First-principles data

DFT-r2SCAN gives Au2ZnIn3 (Pn-3m, #224) a unit cell volume of 266.9 Å³ and a number of atoms in the cell of 12.
MACE-MPA-0 (machine-learned potential) gives LuRuB4 (Pbam, #55) a unit-cell volume (24 atoms) of 236.9 Å³ and a volume per atom of 9.871 Å³.